Crystal & Space group & Functional & Total spin moment per formula unit [μB] \\
\hline
Cs2NaInF6 & Fm-3m & r²SCAN+rVV10 & 0.00 \\
DyFe₂Ge₂ (dysprosium iron germanide) & I4/mmm, No. 139 & PBE & 6.23 \\